Computed values

Sc3AlN4 (Pmmm, orthorhombic) | GGA-PBEsol | unit cell volume: 84.10 Å³ | number of formula units Z: 1
LiOH·2H2O (P1, triclinic) | r²SCAN+D4 | unit cell volume (Z = 1): 67.59 Å³
MgC6 (P6/mmm, hexagonal) | PET-OMat-S (machine-learned potential) | unit cell volume: 123.5 Å³ | number of formula units Z: 1
magnesium metaborate (MgB2O4) (C2/c, monoclinic) | r²SCAN | unit cell volume: 219.0 Å³ | number of atoms in the cell: 28
CsSbSe2 (P21/c, monoclinic) | r²SCAN | unit cell volume (16 atoms): 590.4 Å³
Pt2RuNiSi4 (Pm, monoclinic) | MACE-MPA-0 (machine-learned potential) | unit cell volume: 113.5 Å³ | number of formula units Z: 1 | volume per atom: 14.19 Å³
silicon dioxide (SiO2) (C2, monoclinic) | LDA | unit cell volume: 396.5 Å³ | number of atoms in the cell: 24
Y3Pd2 (P4/mbm, tetragonal) | r²SCAN+D3(BJ) | unit cell volume: 236.6 Å³ | number of atoms in the cell: 10
TaCu2 (Fmmm, orthorhombic) | r²SCAN | unit cell volume (12 atoms): 164.8 Å³
γ-tin(IV) nitride | r²SCAN | unit cell volume: 739.2 Å³ | number of formula units Z: 8
MnNiGe (P63/mmc, hexagonal) | MACE-MPA-0 (machine-learned potential) | unit cell volume (6 atoms): 77.94 Å³ | volume per atom: 12.99 Å³
Tl2GeClBr3 (Immm, orthorhombic) | GGA-PBEsol | unit cell volume: 444.3 Å³ | number of formula units Z: 2
Zr6AuBi (I4/mmm) | r²SCAN | unit cell volume: 359.5 Å³ | number of atoms in the cell: 16
Ag2ZnSiSSe3 (Cc, monoclinic) | r²SCAN | unit cell volume (32 atoms): 743.1 Å³
Al6Se3S2 (R-3m) | PET-OMat-S (machine-learned potential) | unit cell volume (hexagonal axes): 700.4 Å³ | number of atoms in the cell: 33
TaVFe (Imma, orthorhombic) | r²SCAN+rVV10 | unit cell volume: 162.3 Å³ | number of formula units Z: 4
K4Cu3O2(BO3) (Pnma, orthorhombic) | r²SCAN+U | unit cell volume (52 atoms): 940.7 Å³
Y2WN4 (Fddd, orthorhombic) | r²SCAN | unit cell volume (56 atoms): 834.5 Å³ | volume per atom: 14.90 Å³
Sr5C2Te (Cm, monoclinic) | r²SCAN | unit cell volume: 5531 Å³ | number of atoms in the cell: 144
ordered Ta0.5Nb0.5 (P21/m, monoclinic) | AM05 | unit cell volume: 70.24 Å³ | number of atoms in the cell: 4 | volume per atom: 17.56 Å³
BeZn4Se3Te2 (Imm2) | PET-OMat-S (machine-learned potential) | unit cell volume: 491.7 Å³ | number of atoms in the cell: 20 | volume per atom: 24.58 Å³
LiBiF6 (R-3) | LDA | unit cell volume (hexagonal axes, Z = 3): 288.0 Å³ | volume per atom: 12.00 Å³
Cs2SiF2Br2Cl2 (Fmmm) | HSE06 | unit cell volume (36 atoms): 1134 Å³
HfMo3Se2Te6 (P3m1, trigonal) | rVV10 | unit cell volume: 315.2 Å³ | number of formula units Z: 1 | volume per atom: 26.27 Å³